r²SCAN gives Sr3GaSn2 in Pnma a N(E$_F$) with SOC of 0.52 per eV per atom.